DFT results

Within DFT (r2SCAN), ZrTi2O6 [Cm] is found to have a nearest neighbours (Ti–O) of 1.81 Å and a nearest neighbours (Zr–O) of 2.05 Å.
V6WRu5 [Cmmm] was studied in DFT (r2SCAN), where its nearest neighbours (V–Ru) equals 2.59 Å and its nearest neighbours (V–W) equals 2.59 Å.
Within DFT (r2SCAN), LaIrAl4 [Cmcm] is found to have a nearest neighbours (Ir–Al) of 2.41 Å, a nearest neighbours (Al–Al) of 2.64 Å and a nearest neighbours (La–Al) of 3.12 Å.
Within DFT (r2SCAN), LaRu2B6 [Immm] is found to have a nearest neighbours (B–B) of 1.76 Å, a nearest neighbours (Ru–B) of 2.14 Å and a nearest neighbours (La–B) of 2.88 Å.
Within r2SCAN+rVV10, Na3LaSc2Se6 [C2/m] is found to have a nearest neighbours (Sc–Se) of 2.74 Å, a nearest neighbours (Na–Se) of 2.87 Å and a nearest neighbours (La–Se) of 2.96 Å.
Cs2NaDyBr6 [Fm-3m] was studied in r2SCAN+rVV10, where its nearest neighbours (Dy–Br) equals 2.76 Å, its nearest neighbours (Na–Br) equals 2.84 Å and its nearest neighbours (Cs–Br) equals 3.96 Å.
Within DFT (r2SCAN), BaAg5Al7 [Imm2] is found to have a nearest neighbours (Al–Al) of 2.65 Å, a nearest neighbours (Ag–Al) of 2.67 Å, a nearest neighbours (Ag–Ag) of 2.73 Å and a nearest neighbours (Ba–Al) of 3.34 Å.
TlTiSbO4 [P2_1/m] was studied in r2SCAN+rVV10, where its nearest neighbours (Ti–O) equals 1.79 Å, its nearest neighbours (Sb–O) equals 1.96 Å and its nearest neighbours (Tl–O) equals 2.70 Å.